Computed values

formula, symmetry, case, functional, remark, result
Rh2Te, Fm-3m, (111) surface, DFT-PBEsol, -, WF 4.58 eV
HfGa2, #141, -, HSE06 with spin–orbit coupling, -, intrinsic Saa(600 K) 9 μV K⁻¹; intrinsic Saa(900 K) 15 μV K⁻¹; intrinsic Seebeck coefficient along the c axis at 300 K 0 μV K⁻¹; intrinsic Seebeck coefficient along the c axis at 600 K 0 μV K⁻¹
Co6CuP4, #187, -, DFT-r2SCAN, -, volume scaling exponent of the magnetic moment 3.58; hydrostatic bulk modulus 225 GPa
AgBe3AlO5, #160, -, DFT-r2SCAN, -, heat of formation -2.64 eV atom⁻¹
NaCaB5O6(OH)6·5H2O, #2, -, r2SCAN+rVV10, -, hole effective mass at 2° from the b axis 12 m₀
Ca3Ga2N4, #12, -, DFT-r2SCAN, -, r.m.s. amplitude of vibration of nitrogen parallel to the a axis at 298 K 0.077 Å; u_rms(N) along b at 298 K 0.074 Å; 298 K rms displacement ⟨u_c²⟩^(1/2) of nitrogen atoms 0.076 Å
Na4TeO5, #87, -, DFT-r2SCAN, -, calculated bandgap 2.51 eV
Cs2PaPu2Se6, C2/m, -, r2SCAN+rVV10, -, E_above_hull 10 meV atom⁻¹; cohesive energy Ec 4.69 eV atom⁻¹; D_calc 6.08 g/cc; formation energy E_f calculated with spin–orbit coupling (SOC) -1.766 eV atom⁻¹
YNi4ZnGa2, #166, -, DFT-r2SCAN, -, "ε″ (interband, 0.5 eV) 125; ε″ (interband, 0.75 eV) 50; ε″ (interband, 1 eV) 28; ε″ (interband, 1.25 eV) 27; ε″ (interband, 1.5 eV) 19; ε″ (interband, 2 eV) 14"
"minium (lead(II,IV) oxide)", -, -, DFT-r2SCAN, -, Raman shift of the strongest line 121 cm-1; percent of the area under the Raman spectrum due to the strongest band 35; Raman efficiency of the strongest peak 810 ×10⁻⁹ per cm per sr; total Raman efficiency S_tot 2300 ×10⁻⁹ per cm per sr; mean optical dielectric constant 5.25
Y3NTe3, #14, -, r2SCAN+rVV10 and r2SCAN, -, hole Fröhlich parameter αh 1.06; binding energy of the hole polaron 30 meV; polaron mass for holes 0.51 m₀; average longitudinal optical (LO) phonon energy 28 meV
GeS, P-3c1, -, optB86b-vdW, -, energy barrier for interlayer sliding 0.37 meV Å⁻²; barrier height for layer gliding (at the higher-barrier gap where there are two) 26.58 meV Å⁻²
GaAlTe3, #9, -, r2SCAN+rVV10, -, incompressibility 31 GPa
ScKF4, #123, -, DFT-r2SCAN, doubtful, harmonic average of the effective mass of holes over crystal directions 2.256 m₀
orthorhombic Ca3AsN, -, -, DFT-r2SCAN, -, incompressibility 65 GPa
InGeF3, #8, -, r2SCAN+rVV10, -, magnitude of e²qQ/h at the Ge site 87.9 MHz; highest pure quadrupole resonance frequency of germanium 14.6 MHz